{"formula": "CaFeAsF", "sg": "P4/nmm", "case": "at a temperature of 300 K", "xc": "r2SCAN", "phonon thermal conductivity along the a axis [W/m-K]": 8.7, "κ_L,b [W/m-K]": 8.7, "κ_L along c [W/m-K]": 3.9}
{"formula": "CrGeVO6", "sg": "P42nm", "case": "at a temperature of 300 K", "xc": "r2SCAN+U", "phonon thermal conductivity [W/m-K]": 10, "phonon thermal conductivity of the isotopically pure crystal [W/m-K]": 10, "lattice thermal conductivity of a polycrystal with 100 nm grains [W/m-K]": 7.1, "phonon thermal diffusivity [mm²/s]": 3.3, "volumetric specific heat at constant volume [MJ/(m³ K)]": 3.04, "heat-capacity-weighted mean anharmonic linewidth relative to frequency (%)": 2.0}
{"formula": "ScAlIrO6", "sg": "P-31c", "case": "at 300 K", "xc": "r2SCAN", "phonon thermal conductivity [W/m-K]": 11, "phonon thermal conductivity of the isotopically pure crystal [W/m-K]": 11, "lattice thermal conductivity of a polycrystal with 100 nm grains [W/m-K]": 6.5, "phonon thermal diffusivity [mm²/s]": 4.0, "volumetric specific heat at constant volume [MJ/(m³ K)]": 2.78, "heat-capacity-weighted mean anharmonic linewidth relative to frequency (%)": 1.0}
{"formula": "BaGa(BO3)F2", "sg": "P63/m", "case": "at 300 K", "xc": "r2SCAN", "phonon thermal conductivity [W/m-K]": 2.4, "phonon thermal conductivity of the isotopically pure crystal [W/m-K]": 2.4, "lattice thermal conductivity of a polycrystal with 100 nm grains [W/m-K]": 1.9, "phonon thermal diffusivity [mm²/s]": 0.98, "volumetric specific heat at constant volume [MJ/(m³ K)]": 2.42, "heat-capacity-weighted mean anharmonic linewidth relative to frequency (%)": 2.8}